Computed values

## TaO(PO4) [Cc]
r²SCAN results
remark: signs depend on the cell's orientation
electrooptic constant r23: 10.5 pm/V
electrooptic constant r21: 5.86 pm/V
electrooptic constant r42: 0.61 pm/V
electrooptic constant r62: 0.28 pm/V

## 18H-SiC [P3m1]
r²SCAN results
remark: signs depend on the cell's orientation
electrooptic constant r51: 0.28 pm/V
electrooptic constant r13: 0.26 pm/V
electrooptic constant r33: -0.11 pm/V
electrooptic constant r22: 0.00 pm/V

## Tb3GaO6 [#36]
r²SCAN results
remark: signs depend on the cell's orientation
electrooptic constant r33: 1.93 pm/V
electrooptic constant r23: -1.06 pm/V
electrooptic constant r51: -1.01 pm/V
electrooptic constant r13: -0.83 pm/V
electrooptic constant r42: -0.69 pm/V

## SrCa2WN4 [#31]
r²SCAN results
remark: signs depend on the cell's orientation
electrooptic constant r33: 3.21 pm/V
electrooptic constant r13: -2.04 pm/V
electrooptic constant r23: -1.70 pm/V
electrooptic constant r51: -1.38 pm/V
electrooptic constant r42: -0.91 pm/V

## In2AlP3 [#119]
r²SCAN results
remark: signs depend on the cell's orientation
electrooptic constant r51: -1.80 pm/V
electrooptic constant r13: -1.66 pm/V

## tin thiohypodiphosphate (Sn2P2S6) [#7]
r²SCAN results
remark: signs depend on the cell's orientation
electrooptic constant r11: -3.70 pm/V
electrooptic constant r13: 3.61 pm/V
electrooptic constant r53: 2.82 pm/V
electrooptic constant r23: -0.24 pm/V

## ordered Mg0.25Hg0.75S [#215]
r2SCAN and r2SCAN+rVV10 results
remark: signs depend on the cell's orientation
electrooptic constant r41: -11.0 pm/V

## Zn4P6ON12 [#217]
r²SCAN results
remark: signs depend on the cell's orientation
electrooptic constant r41: -1.06 pm/V